First-principles data

At the r2SCAN+rVV10 level, ScBiPo3 in C2/m shows a formation enthalpy of -0.60 eV atom⁻¹.